First-principles data

Compound; Symmetry; Theory; Result
Ba2AsI; R-3m; SG4; "volume of the conventional unit cell (hexagonal axes) 482.2 Å³; number of formula units Z 3"
Ba6Se5S; C2/m; r²SCAN+rVV10; volume of the conventional unit cell (Z = 2) 851.8 Å³